Simulation summary

ZnLa7Cl12 (R-3)
functional: r2SCAN+rVV10
in-plane (ab) hole effective mass: 5.6 m_e
mh* along c: 0.18 m_e